Simulation summary

GaS (gallium(II) sulfide) [P-6m2, no. 187]
functional: CHGNet 0.3.0+D3(BJ) (machine-learned potential)
volume of the conventional unit cell (8 atoms): 165.5 Å³
volume per atom: 20.68 Å³

alpha-zirconium nitride bromide
functional: LDA
volume of the conventional unit cell (6 atoms): 123.0 Å³
volume per atom: 20.50 Å³

CsKIn<sub>2</sub>O<sub>2</sub> [P1, no. 1]
functional: MACE-MPA-0 (machine-learned potential)
conventional cell volume: 165.6 Å³
number of formula units Z: 1

ordered Sc<sub>0.5</sub>In<sub>0.5</sub>N [Pmn2<sub>1</sub>, no. 31]
functional: MACE-MPA-0 (machine-learned potential)
unit-cell volume (8 atoms): 123.4 Å³

KLi2BN2 [I4/mmm]
functional: r2SCAN+rVV10
conventional cell volume: 138.2 Å³
number of formula units Z: 2

ThNF (thorium nitride fluoride) [R-3m, no. 166]
functional: r2SCAN+D4
unit cell volume (hexagonal axes, 18 atoms): 280.8 Å³

Ga<sub>5</sub>AlAs<sub>5</sub>Sb [P3m1, no. 156]
functional: GFN1-xTB (tight binding)
cell volume (12 atoms): 294.0 Å³

Ti3O5(OH)2 [C2/m]
functional: rVV10
unit cell volume: 566.4 Å³
number of formula units Z: 4

SrZnSi<sub>2</sub>N<sub>4</sub> [I-4, no. 82]
functional: r²SCAN
unit-cell volume (16 atoms): 189.1 Å³
volume per atom: 11.82 Å³

TaS<sub>2</sub> (tantalum disulfide) [R-3m, no. 166]
functional: rVV10
unit cell volume (hexagonal axes): 362.1 Å³
number of formula units Z: 6

zinc-blende GeC [F-43m]
functional: HSEsol
unit cell volume: 93.28 Å³
number of atoms in the cell: 8
volume per atom: 11.66 Å³

Pt7InGe2 [I4/mmm]
functional: r²SCAN
cell volume: 327.8 Å³
number of formula units Z: 2

Ta<sub>3</sub>Ir<sub>5</sub> [Amm2, no. 38]
functional: r2SCAN+SOC
unit cell volume (16 atoms): 245.9 Å³

LaNi<sub>2</sub>H<sub>7</sub> [P6/mmm, no. 191]
functional: r²SCAN
cell volume (Z = 1): 78.10 Å³

SnSi<sub>2</sub>Ge<sub>3</sub> [I-4m2, no. 119]
functional: GGA-PBE
cell volume V (12 atoms): 293.9 Å³

Fe2Co7 [P-62m]
functional: PET-OMat-S (machine-learned potential)
volume of the conventional unit cell (9 atoms): 99.39 Å³

NaRbKSb [F-43m, no. 216]
functional: GGA-PBEsol
unit cell volume: 594.6 Å³
number of formula units Z: 4
volume per atom: 37.17 Å³

KBa2Bi3O9 [P-3m1]
functional: r²SCAN
cell volume: 239.7 Å³
number of atoms in the cell: 15

BiH3 [Ama2]
functional: r2SCAN+D3(BJ)
remark: doubtful: it relaxed to a cell whose proportions differ from the given one's by over 8%
conventional cell volume (16 atoms): 286.2 Å³

Bi<sub>2</sub>ZnO<sub>4</sub> [P4<sub>2</sub>/mbc, no. 135]
functional: r2SCAN+rVV10
unit cell volume: 442.4 Å³
number of atoms in the cell: 28

Co<sub>2</sub>(TeO<sub>3</sub>)Br<sub>2</sub> [Pccn, no. 56]
functional: r2SCAN+U+rVV10
unit cell volume: 1273 Å³
number of formula units Z: 8

Ti<sub>2</sub>Bi<sub>5</sub>Se<sub>12</sub> [C2/m, no. 12]
functional: LDA
conventional cell volume: 990.0 Å³
number of atoms in the cell: 38

Sr<sub>7</sub>Bi<sub>3</sub>O<sub>2</sub> [I4/mmm, no. 139]
functional: r2SCAN+rVV10
cell volume (Z = 2): 711.1 Å³
volume per atom: 29.63 Å³

NaHoCl<sub>4</sub> [P2/c, no. 13]
functional: r2SCAN+rVV10
unit cell volume: 316.2 Å³
number of atoms in the cell: 12